crystal, symmetry, functional, unit cell volume (15 atoms) [Å³]
barium strontium niobium oxide (BaSr2Nb3O9), P4/mmm, PBEsol, 197.6